Simulation summary

Sr3YFeO6 (space group R-3c) (temperature: 300 K) was studied in r²SCAN+U, where its phonon thermal conductivity equals 5.3 W m⁻¹ K⁻¹, its κ_lat without phonon-isotope scattering equals 5.4 W m⁻¹ K⁻¹, its lattice contribution to the thermal conductivity with 100 nm grains equals 4.0 W m⁻¹ K⁻¹, its lattice contribution to the thermal diffusivity equals 2.2 mm²/s, its volumetric heat capacity at constant volume equals 2.45 MJ/(m³ K) and its anharmonic linewidth/frequency (heat-capacity-weighted, %) equals 2.6.
Within DFT-r2SCAN, Heusler V3Al is found to have a bulk modulus K of 148 GPa.
Na5AgS3 (space group C2/c) was studied in DFT-r2SCAN, where its Bader partial charge averaged over Na sites equals 0.83 e, its Bader partial charge averaged over Ag sites equals 0.25 e and its Bader partial charge averaged over S sites equals -1.47 e.
YGa6Al (space group P4/mmm) was studied in DFT-r2SCAN, where its reflectivity (450 nm) equals 81 %, its reflectivity (550 nm) equals 82 %, its reflectivity (633 nm) equals 82 % and its reflectivity (650 nm) equals 82 %.
Rb2InBiCl6 (space group R3) was studied in DFT-PBEsol, where its orientationally averaged electronic relative permittivity εr,∞ equals 4.064 and its direction-averaged n(0) equals 2.016.
Within MS2, MnFeAu4Zn2 (space group P4/mmm) is found to have a computed band gap Eg of 0.00 eV.
Within DFT (LDA), Cu3Zn2Sb (space group P-3m1) is found to have a V/N of 14.3 Å3/atom.
AgBaCoH6 (space group F-43m) was studied in HSE06+BSE, where its refractive index n at 589 nm with electron-hole interaction equals 2.252.
Within DFT-r2SCAN, the Mössbauer hyperfine parameters of 155Gd in Gd2B4O9 (space group P-1) is found to have a site-averaged isomer shift δIS (rel. to SmPd3 source) of 0.60 mm/s.
Mg2Cd3TeS4 (space group I-4m2) was studied in r²SCAN+rVV10, where its computed band gap Eg equals 1.34 eV.
CaRhGa (space group P4/nmm) was studied in DFT-r2SCAN, where its V/N equals 21.1 Å3/atom.
Within r²SCAN+rVV10, Y5Sb4S (space group Immm) is found to have a real relative permittivity (n² − k²) at 633 nm of 9.8 and an ε2 at 633 nm of 10.
Pt3Te2 (space group R32) was studied in DFT-r2SCAN (remark: with spin-orbit coupling), where its energy relative to the most stable decomposition products equals 77 meV per atom.
Within r²SCAN+rVV10, WMo3Se4S4 (space group P3m1) is found to have a W 5d orbital occupancy per atom of 4.9, a Mo 4d orbital occupancy per atom of 5.2, an occupied Mo 4d band centre relative to the VBM of -3.21 eV, a Se 4p orbital occupancy per atom of 4.2, an occupied Se 4p band centre relative to the VBM of -3.44 eV and a S 3p orbital occupancy per atom of 4.3.
CsRb2YF6 (space group C2/m) was studied in DFT-r2SCAN, where its Cs 5p orbital occupancy per atom equals 5.9, its occupied Cs 5p band centre relative to the VBM equals -4.44 eV, its Rb 4p orbital occupancy per atom equals 6.0, its occupied Rb 4p band centre relative to the VBM equals -7.11 eV, its Y 4d orbital occupancy per atom equals 1.0 and its occupied Y 4d band centre relative to the VBM equals -1.23 eV.
Cu4InGe (space group F-43m) was studied in DFT-r2SCAN, where its electric field gradient Vzz at Cu equals -6.65 ×10²¹ V/m², its quadrupole asymmetry parameter for copper equals 0.00, its size of the Cu NMR quadrupolar coupling CQ equals 35.4 MHz, its highest-frequency Cu NQR line equals 17.7 MHz, its electric field gradient Vzz at In equals 0.00 ×10²¹ V/m² and its electric field gradient Vzz at Ge equals 0.00 ×10²¹ V/m².
CsZn4Sb3 (space group P4/mmm) was studied in DFT-HSE06, where its computed band gap Eg equals 0.00 eV.
KNaC2 (space group Pmmn) was studied in DFT-HSE06, where its computed band gap Eg equals 5.32 eV.
La3Ge5 (space group Fdd2) was studied in DFT-r2SCAN, where its product of resistivity and electron mean free path along the least favourable axis equals 47.3 ×10⁻¹⁶ Ω m².
A V_{Zn} center in trirutile zinc antimonate was studied in r²SCAN with HSE06 band edges (remark: further charges may be stable), where its (1-/2-) level relative to the valence band maximum equals 1.24 eV and its (1-/2-) level's depth below the conduction band minimum equals 1.52 eV.
ZrRuSi2 (space group R-3m) was studied in DFT-r2SCAN (remark: without LO-TO splitting), where its highest Γ-point phonon frequency equals 383 cm^-1.
Valence-band holes in layered perovskite Li2SrTa2O7 (space group I4/mmm) was studied in r²SCAN with spin–orbit coupling, where its thermoelectric power at 600 K and a carrier density of 1e+18 cm⁻³ equals 788 μV/K, its thermoelectric power at 600 K and a carrier density of 1e+19 cm⁻³ equals 590 μV/K, its thermoelectric power at 600 K and a carrier density of 1e+20 cm⁻³ equals 394 μV/K and its thermoelectric power at 600 K and a carrier density of 1e+21 cm⁻³ equals 212 μV/K.
CdZn5SSe5 (space group Pm) was studied in MACE-MPA-0+D3(BJ) (machine-learned potential), where its Voigt–Reuss–Hill shear modulus equals 23.83 GPa, its Hill-averaged Young's modulus equals 63.42 GPa, its Poisson's ratio νH in the Hill approximation equals 0.331, its polycrystalline longitudinal sound velocity equals 4.266 km s⁻¹, its speed of sound (shear waves, polycrystal) equals 2.145 km s⁻¹ and its Debye temperature (elastic) equals 251.3 K.
Within DFT-r2SCAN, the (100) surface plane of Pt2CuIn (space group P4/mmm) (PtIn-terminated, with PtCu beneath) is found to have a work function φ of 4.40 eV.
Within DFT-r2SCAN, CaIr2Al2 (space group P4/nmm) is found to have a V/N of 18.0 Å3/atom.
antifluorite Ir2P(110) on a cubic MgAl2O4(110) substrate was studied in r²SCAN+rVV10, where its shortest interatomic distance across the interface equals 2.03 angstrom and its interfacial dipole equals 0.214 eV.
SnGeTe2 (space group R3m) was studied in DFT-HSE06, where its computed band gap Eg equals 0.57 eV.
AgBi2RuO6 (space group R3) was studied in DFT-r2SCAN, where its average spin moment per Ru atom including induced moments equals 2.77 μB.
amorphous silicon barium aluminum oxynitride (Si0.75Ba0.15Al0.1O1.4N0.267) was studied in r²SCAN+rVV10 (remark: a learned potential made the glass; the cells have voids), where its harmonic phonon specific heat at 100 K equals 0.218 kJ/(kg K), its harmonic phonon specific heat at 150 K equals 0.335 kJ/(kg K), its harmonic phonon specific heat at 200 K equals 0.433 kJ/(kg K), its harmonic phonon specific heat at 250 K equals 0.516 kJ/(kg K), its harmonic phonon specific heat at room temperature equals 0.585 kJ/(kg K) and its harmonic phonon specific heat at 400 K equals 0.688 kJ/(kg K).
Within r²SCAN with spin–orbit coupling, SrSn3Te4 (space group Cmmm) is found to have a spin splitting ΔEVB of 0.00 meV, a valence-band spin-splitting constant of 0.00 eV Å, a conduction-band spin splitting of 0.00 meV and a linear spin-splitting coefficient of the conduction band of 0.00 eV Å.
Within r²SCAN+rVV10, RbAu3S2 (space group P-3m1) is found to have a ΔHf of -0.47 eV per atom.
a Pb(111)/quartz-type SiO2(0001) stack was studied in r²SCAN+rVV10 with HSE06 band edges, where its electron Schottky barrier equals 1.98 eV.